Sc2Ir3Al (Cmmm, #65) / DFT (r2SCAN) / interband imaginary permittivity ε″ at 3 eV 9.7 / interband imaginary permittivity ε″ at 5 eV 15
La2MgIn5 (I4/mmm, #139) / DFT (r2SCAN) / interband imaginary permittivity ε″ at 3 eV 7.0 / interband imaginary permittivity ε″ at 5 eV 8.5